Task: estimate the DFT (r2SCAN) result for Gd2O2Se (gadolinium oxyselenide) (space group #164) (evaluated at temperature T = 300 K).
Answer: cubic-to-harmonic force ratio in percent at classical thermal displacements 15, 100 × τ_4ph⁻¹/τ_total⁻¹ for heat-carrying modes 5 and tunnelling contribution as a percentage of thermal conductivity 1

Task: estimate the DFT (r2SCAN) result for MgHfN2 (space group #62) (evaluated at temperature T = 600 K).
Answer: cubic-to-harmonic force ratio in percent at classical thermal displacements 19, 100 × τ_4ph⁻¹/τ_total⁻¹ for heat-carrying modes 6 and tunnelling contribution as a percentage of thermal conductivity 4

Task: estimate the r²SCAN+rVV10 result for CdAs2 (cadmium diarsenide) (space group #98) (evaluated at temperature T = 300 K).
Answer: cubic-to-harmonic force ratio in percent at classical thermal displacements 17, 100 × τ_4ph⁻¹/τ_total⁻¹ for heat-carrying modes 12 and tunnelling contribution as a percentage of thermal conductivity 3

Q: What does DFT (r2SCAN) give for BaB4Se7 (space group #31) (evaluated at temperature T = 300 K)?
A: The cubic-to-harmonic force ratio in percent at classical thermal displacements is 15, the 100 × τ_4ph⁻¹/τ_total⁻¹ for heat-carrying modes is 7 and the tunnelling contribution as a percentage of thermal conductivity is 5.

Q: What does DFT (r2SCAN) give for β-tantalum (space group #113) (evaluated at temperature T = 300 K)?
A: The cubic-to-harmonic force ratio in percent at classical thermal displacements is 10, the 100 × τ_4ph⁻¹/τ_total⁻¹ for heat-carrying modes is 3 and the tunnelling contribution as a percentage of thermal conductivity is 3.

Q: What does DFT (r2SCAN) give for scheelite-type potassium pertechnetate (evaluated at temperature T = 300 K)?
A: The cubic-to-harmonic force ratio in percent at classical thermal displacements is 14 and the 100 × τ_4ph⁻¹/τ_total⁻¹ for heat-carrying modes is 25.

Q: What does r²SCAN+U give for Fe6O7F5 (space group #5) (evaluated at temperature T = 600 K)?
A: The cubic-to-harmonic force ratio in percent at classical thermal displacements is 23, the 100 × τ_4ph⁻¹/τ_total⁻¹ for heat-carrying modes is 16 and the tunnelling contribution as a percentage of thermal conductivity is 28.

Task: estimate the DFT (r2SCAN) result for Ca2Hf3S8 (space group #12) (evaluated at temperature T = 600 K).
Answer: cubic-to-harmonic force ratio in percent at classical thermal displacements 26, 100 × τ_4ph⁻¹/τ_total⁻¹ for heat-carrying modes 12 and tunnelling contribution as a percentage of thermal conductivity 13

Q: What does DFT (r2SCAN) give for TiSn7O16 (space group #71) (evaluated at temperature T = 300 K)?
A: The cubic-to-harmonic force ratio in percent at classical thermal displacements is 13 and the 100 × τ_4ph⁻¹/τ_total⁻¹ for heat-carrying modes is 4.

Task: estimate the DFT (r2SCAN) result for SrPtO3 (space group #63) (evaluated at temperature T = 600 K).
Answer: cubic-to-harmonic force ratio in percent at classical thermal displacements 20, 100 × τ_4ph⁻¹/τ_total⁻¹ for heat-carrying modes 10 and tunnelling contribution as a percentage of thermal conductivity 2

Task: estimate the DFT (r2SCAN) result for Cu2MgSiSe3S (space group #8) (evaluated at temperature T = 300 K).
Answer: cubic-to-harmonic force ratio in percent at classical thermal displacements 20, 100 × τ_4ph⁻¹/τ_total⁻¹ for heat-carrying modes 13 and tunnelling contribution as a percentage of thermal conductivity 2

Task: estimate the DFT (r2SCAN) result for SrIn2O4 (space group Pnma) (at 600 K).
Answer: cubic-to-harmonic force ratio in percent at classical thermal displacements 23, 100 × τ_4ph⁻¹/τ_total⁻¹ for heat-carrying modes 8 and tunnelling contribution as a percentage of thermal conductivity 17

Task: estimate the r²SCAN+rVV10 result for KAuSe2 (space group #127) (evaluated at temperature T = 600 K).
Answer: cubic-to-harmonic force ratio in percent at classical thermal displacements 29, 100 × τ_4ph⁻¹/τ_total⁻¹ for heat-carrying modes 22 and tunnelling contribution as a percentage of thermal conductivity 7

Q: What does DFT (r2SCAN) give for Y2Ti4O11 (space group #15) (evaluated at temperature T = 600 K)?
A: The cubic-to-harmonic force ratio in percent at classical thermal displacements is 20, the 100 × τ_4ph⁻¹/τ_total⁻¹ for heat-carrying modes is 21 and the tunnelling contribution as a percentage of thermal conductivity is 59.

Task: estimate the DFT (r2SCAN) result for LuY7O12 (space group #24) (evaluated at temperature T = 300 K).
Answer: cubic-to-harmonic force ratio in percent at classical thermal displacements 14, 100 × τ_4ph⁻¹/τ_total⁻¹ for heat-carrying modes 2 and tunnelling contribution as a percentage of thermal conductivity 6

Q: What does r²SCAN+U give for CaMn3O(PO4)3 (space group #11) (evaluated at temperature T = 300 K)?
A: The cubic-to-harmonic force ratio in percent at classical thermal displacements is 14, the 100 × τ_4ph⁻¹/τ_total⁻¹ for heat-carrying modes is 17 and the tunnelling contribution as a percentage of thermal conductivity is 35.

Q: What does DFT (r2SCAN) give for Ca2ScNbO6 (space group #14) (evaluated at temperature T = 300 K)?
A: The cubic-to-harmonic force ratio in percent at classical thermal displacements is 15, the 100 × τ_4ph⁻¹/τ_total⁻¹ for heat-carrying modes is 10 and the tunnelling contribution as a percentage of thermal conductivity is 14.

Q: What does DFT (r2SCAN) give for CaSbAsO6 (space group #163) (evaluated at temperature T = 600 K)?
A: The cubic-to-harmonic force ratio in percent at classical thermal displacements is 17, the 100 × τ_4ph⁻¹/τ_total⁻¹ for heat-carrying modes is 6 and the tunnelling contribution as a percentage of thermal conductivity is 8.

Q: What does DFT (r2SCAN) give for SrGaSbO (space group #186) (evaluated at temperature T = 600 K)?
A: The cubic-to-harmonic force ratio in percent at classical thermal displacements is 29, the 100 × τ_4ph⁻¹/τ_total⁻¹ for heat-carrying modes is 15 and the tunnelling contribution as a percentage of thermal conductivity is 3.

Q: What does DFT (r2SCAN) give for stillwellite-type lanthanum borogermanate (space group #144) (evaluated at temperature T = 600 K)?
A: The cubic-to-harmonic force ratio in percent at classical thermal displacements is 19, the 100 × τ_4ph⁻¹/τ_total⁻¹ for heat-carrying modes is 16 and the tunnelling contribution as a percentage of thermal conductivity is 35.

Task: estimate the DFT (r2SCAN) result for Y3MnAlS7 (space group #173) (evaluated at temperature T = 300 K).
Answer: cubic-to-harmonic force ratio in percent at classical thermal displacements 18, 100 × τ_4ph⁻¹/τ_total⁻¹ for heat-carrying modes 5 and tunnelling contribution as a percentage of thermal conductivity 15

Task: estimate the DFT (r2SCAN) result for ReGaSi (space group #129) (evaluated at temperature T = 600 K).
Answer: cubic-to-harmonic force ratio in percent at classical thermal displacements 16, 100 × τ_4ph⁻¹/τ_total⁻¹ for heat-carrying modes 11 and tunnelling contribution as a percentage of thermal conductivity 2

Task: estimate the DFT (r2SCAN) result for BaZrGe2O7 (space group #5) (evaluated at temperature T = 300 K).
Answer: cubic-to-harmonic force ratio in percent at classical thermal displacements 15, 100 × τ_4ph⁻¹/τ_total⁻¹ for heat-carrying modes 7 and tunnelling contribution as a percentage of thermal conductivity 7

Task: estimate the DFT (r2SCAN) result for MgTe6O13 (space group #148) (evaluated at temperature T = 600 K).
Answer: cubic-to-harmonic force ratio in percent at classical thermal displacements 21, 100 × τ_4ph⁻¹/τ_total⁻¹ for heat-carrying modes 19 and tunnelling contribution as a percentage of thermal conductivity 55